When CrFe2B2 (P4/mbm) is calculated with PBE, the ΔE_f is -0.23 eV per atom.

When TaZr2NbN4 (P-6m2) is calculated with PET-MAD-S 1.6 (machine-learned potential), the lowest Γ-point phonon frequency excluding acoustic modes (imaginary reported as negative) is 106.9 cm-1.

We ran HSE06 on KInSnTe4 (Immm) and found that its calculated VBM–CBM gap is 0.00 eV.

When cubic elpasolite Cs2NaLaBr6 (Fm-3m) is calculated with HSE06, the ΔE_f is -2.04 eV per atom.

We ran PBEsol with the coupling to phonons on AuCdPb (F-43m) and found that its linear specific heat coefficient is 3.41 mJ/(mol K²).

When HgCdPCl2 (C2/m) is calculated with r²SCAN, the density is 5.74 g/cm^3 and the atomization energy per atom is 2.31 eV per atom.

When TiNb2CN2 (P-6m2) is calculated with PBE, the DOS near E_F (about ±0.2 eV) is 0.705 states/eV per atom.

When AcPtGe (P63/mmc) is calculated with r²SCAN, the atomic volume is 24.8 Å³/atom.

We ran r2SCAN+rVV10 on NaAuTe (Pnma) (remark: without LO-TO splitting) and found that its highest-frequency Γ mode without LO–TO splitting is 195 cm-1.

We ran WC on D022 TiAl3 (I4/mmm) (at a pressure of 6 GPa) and found that its DOS near E_F (about ±0.2 eV) is 0.414 states/eV per atom and its mean carrier speed at the Fermi energy is 4.730 10⁵ m/s.

As measured, Ta3I7 (Cmce) has a density of 6.85 g/cm³. We ran rev-vdW-DF2 on Ta3I7 (Pa-3) (spin-paired calculation) and found that its density is 6.86 g/cm^3.

In the lab, RuAl (Pm-3m) shows a bulk modulus of 208 GPa. When RuAl (P63/mmc) is calculated with PBEsol, the bulk modulus B_0 is 205 GPa.

When PdAuAl4 (P4/mmm) is calculated with PBE, the magnetization M is 0.00 μ_B/atom.

When B2NP (P3m1) (at a pressure of 4.5 GPa) is calculated with GFN1-xTB (tight binding), the calculated minimum direct band gap is 1.345 eV.

When AlB2N2P (I-4m2) (under biaxial strain of +1.2% in the (001) plane) is calculated with LDA, the atomic volume is 9.3 Å³/atom.

When Ca2AlVO6 (C2/m) is calculated with r²SCAN, the ΔE_f is -3.12 eV per atom.

We ran PBEsol on ZrNbMo2 (Fm-3m) and found that its density is 9.159 g/cm^3, its average nearest-neighbour interatomic distance is 2.808 Å, its a is 6.485 Å and its ⟨d⟩ from the Zr site to its 8 NNs is 2.808 Å.

When B2 CuBe is calculated with PBE, the density is 6.16 g/cm^3, the energy relative to competing phases is 3 meV/atom, the atomization energy per atom is 3.73 eV per atom and the Fermi-level density of states is 0.25 per eV per atom.

When chalcopyrite ZnSnP2 is calculated with a fit to the RPA's screening (on r2SCAN's bands), the inverse screening radius is 1.22 Å⁻¹.

We ran PBEsol, fully quasi-harmonic on SrAg2Si2 (I4/mmm) and found that its average linear CTE at 300 K from full quasi-harmonic PBEsol calculations is 16.7 10⁻⁶/K.

When AcBiI (Cmcm) is calculated with r2SCAN+rVV10, the ΔE_f is -1.36 eV per atom.

When Ag2GaBSe4 (I-4) is calculated with r²SCAN, the electronic dielectric constant is 7.97.

When Cd3In2GeO8 (Cm) (-1.5% biaxial strain in the (001) plane) is calculated with PBEsol, the total energy per atom referenced to zero strain is 2.849 meV/atom and the mean in-plane normal stress in the tension-positive convention is -2.234 GPa.

We ran r²SCAN on LiCaMn6O8 (Fm-3m) and found that its density is 4.94 g/cm^3, its energy relative to competing phases is 76 meV/atom, its atomization energy per atom is 4.92 eV per atom and its Fermi-level density of states is 0.21 per eV per atom.

We ran PBE on Ge3O3(BO3)2 (P-6m2) and found that its density is 1.67 g/cm^3, its energy relative to competing phases is 105 meV/atom and its atomization energy per atom is 5.46 eV per atom.

When AlPb3 (Pm-3m) is calculated with PET-OMAD-S (machine-learned potential), the Debye temperature Θ_D from the average sound velocity is 103.0 K.

When SmMnSbO (P4/nmm) (transition: Néel) is calculated with r2SCAN fit to orders, the Curie–Weiss temperature Θ_CW from exchange parameters fitted to magnetic orderings is -1703 K.

When Ag2TaNbO6 (R3) (+4.5% equibiaxial strain in (0001), other strain components zero) is calculated with HSE06@PBE, the calculated minimum direct band gap is 3.688 eV.

We ran r²SCAN on NiFeF5 (P-1) and found that its magnetization M is 0.43 μ_B/atom.

We ran PBEsol on SrCuP (P63/mmc) (at the lattice parameters of CaCuP) (remark: doubtful) and found that its DOS near E_F (about ±0.2 eV) is 0.066 states/eV per atom.

When CsCuZrSe3 (Cmcm) is calculated with PBE, the density is 5.28 g/cm^3, the energy relative to competing phases is -61 meV/atom and the atomization energy per atom is 4.20 eV per atom.

Measurements on WO3 (P21/c) find a cohesive energy of 2439.8 kJ/mol (standard enthalpy of atomisation at 298 K). Measurements on WO3 (monoclinic, P21/c) find a density of 7.2 g/cm³. When WO3 (Pnma) is calculated with r2SCAN+rVV10, the density is 7.86 g/cm^3, the energy relative to competing phases is 72 meV/atom and the atomization energy per atom is 6.50 eV per atom.